DFT results

r2SCAN predicts that CsInRuH6 (cesium indium ruthenium hydride) (P312) has a unit cell volume of 131.0 Å³ and a number of formula units Z of 1.

r2SCAN+U+rVV10 predicts that V2O5 (C2/m) has a unit cell volume (Z = 2) of 154.3 Å³.